Simulation summary

With DFT-PBE, we obtain for O3-NaRhO2 (R-3m) a cell volume V (hexagonal axes, Z = 3) of 133.9 Å³. With DFT-r2SCAN, we obtain for Ti3Ir2NiIn2Si (Amm2) a cell volume V of 281.2 Å³ and a number of atoms in the cell of 18.